DFT results

LaI2 (No. 139) was studied in r2SCAN, where its lowest principal value of ρe-ph at 300 K from the r2SCAN functional equals 44.84 μΩ cm.
Within r2SCAN, Hf2TlC (P63/mmc) is found to have a lowest principal value of ρe-ph at 300 K from the r2SCAN functional of 8.75 μΩ cm, a ρ_max/ρ_min over crystal directions in r2SCAN of 6.28, a phonon-limited resistivity at 77 K from the Ziman formula (r2SCAN) of 1.97 μΩ cm, a phonon-limited (1/ρ)(dρ/dT) at T = 300 K from r2SCAN of 0.383 % per K, a Drude momentum relaxation time at T = 300 K calculated with r²SCAN of 23.0 fs and an unscreened plasma frequency ωp from the r²SCAN functional of 4.18 eV.
Within r2SCAN, BaZn2GeSi (No. 107) is found to have a lowest principal value of ρe-ph at 300 K from the r2SCAN functional of 25.83 μΩ cm, a ρ_max/ρ_min over crystal directions in r2SCAN of 1.64, a phonon-limited resistivity at 77 K from the Ziman formula (r2SCAN) of 5.09 μΩ cm, a phonon-limited (1/ρ)(dρ/dT) at T = 300 K from r2SCAN of 0.36 % per K, a Drude momentum relaxation time at T = 300 K calculated with r²SCAN of 12.6 fs and an unscreened plasma frequency ωp from the r²SCAN functional of 3.61 eV.
LuYS2 (P4/mmm) was studied in r2SCAN, where its lowest principal value of ρe-ph at 300 K from the r2SCAN functional equals 27.04 μΩ cm, its ρ_max/ρ_min over crystal directions in r2SCAN equals 1.01, its phonon-limited resistivity at 77 K from the Ziman formula (r2SCAN) equals 5.42 μΩ cm, its phonon-limited (1/ρ)(dρ/dT) at T = 300 K from r2SCAN equals 0.35 % per K, its Drude momentum relaxation time at T = 300 K calculated with r²SCAN equals 3.6 fs and its unscreened plasma frequency ωp from the r²SCAN functional equals 7.07 eV.
Within r2SCAN, Ni3CdInS2 (No. 166) is found to have a lowest principal value of ρe-ph at 300 K from the r2SCAN functional of 11.66 μΩ cm, a ρ_max/ρ_min over crystal directions in r2SCAN of 3, a phonon-limited resistivity at 77 K from the Ziman formula (r2SCAN) of 2.31 μΩ cm, a phonon-limited (1/ρ)(dρ/dT) at T = 300 K from r2SCAN of 0.38 % per K, a Drude relaxation time at 300 K of 22.3 fs and an unscreened plasma frequency ωp from the r²SCAN functional of 3.83 eV.
SrCo2Al9 (No. 191) was studied in r2SCAN, where its lowest principal value of ρe-ph at 300 K from the r2SCAN functional equals 8.10 μΩ cm.
Within r2SCAN, BaPdC3 (No. 191) is found to have a lowest principal value of ρe-ph at 300 K from the r2SCAN functional of 8.62 μΩ cm, a ρ_max/ρ_min over crystal directions in r2SCAN of 42.62, a phonon-limited resistivity at 77 K from the Ziman formula (r2SCAN) of 2.36 μΩ cm, a phonon-limited (1/ρ)(dρ/dT) at T = 300 K from r2SCAN of 0.42 % per K, a Drude momentum relaxation time at T = 300 K calculated with r²SCAN of 21.2 fs and an unscreened plasma frequency ωp from the r²SCAN functional of 4.25 eV.
CaSiH (Cmcm) was studied in r2SCAN, where its lowest principal value of ρe-ph at 300 K from the r2SCAN functional equals 16.40 μΩ cm, its ρ_max/ρ_min over crystal directions in r2SCAN equals 3.62, its phonon-limited electrical resistivity at 77 K from the Ziman formula equals 4.66 μΩ cm, its phonon-limited (1/ρ)(dρ/dT) at T = 300 K from r2SCAN equals 0.387 % per K, its Drude momentum relaxation time at T = 300 K calculated with r²SCAN equals 8.9 fs and its unscreened plasma frequency ωp from the r²SCAN functional equals 4.21 eV.
Within r2SCAN, Li2CuSn2 (No. 141) is found to have a lowest principal value of ρe-ph at 300 K from the r2SCAN functional of 11.45 μΩ cm.
Within r2SCAN, CaNiZnSi2 (I-4m2) is found to have a lowest principal value of ρe-ph at 300 K from the r2SCAN functional of 10.56 μΩ cm, a ρ_max/ρ_min over crystal directions in r2SCAN of 1.19, a phonon-limited resistivity at 77 K from the Ziman formula (r2SCAN) of 1.51 μΩ cm, a phonon-limited (1/ρ)(dρ/dT) at T = 300 K from r2SCAN of 0.39 % per K, a Drude momentum relaxation time at T = 300 K calculated with r²SCAN of 17.2 fs and an unscreened plasma frequency ωp from the r²SCAN functional of 4.91 eV.
Within r2SCAN, Ba2NiRhN2 (No. 47) is found to have a lowest principal value of ρe-ph at 300 K from the r2SCAN functional of 5.75 μΩ cm, a ρ_max/ρ_min over crystal directions in r2SCAN of 40.97, a phonon-limited resistivity at 77 K from the Ziman formula (r2SCAN) of 1.86 μΩ cm, a phonon-limited (1/ρ)(dρ/dT) at T = 300 K from r2SCAN of 0.388 % per K, a Drude momentum relaxation time at T = 300 K calculated with r²SCAN of 28.7 fs and an unscreened plasma frequency ωp from the r²SCAN functional of 4.10 eV.
Within r2SCAN, LiB (No. 166) is found to have a lowest principal value of ρe-ph at 300 K from the r2SCAN functional of 17.21 μΩ cm, a ρ_max/ρ_min over crystal directions in r2SCAN of 3.64, a phonon-limited electrical resistivity at 77 K from the Ziman formula of 2.77 μΩ cm, a phonon-limited (1/ρ)(dρ/dT) at T = 300 K from r2SCAN of 0.49 % per K, a Drude momentum relaxation time at T = 300 K calculated with r²SCAN of 10.8 fs and an unscreened plasma frequency ωp from the r²SCAN functional of 4.47 eV.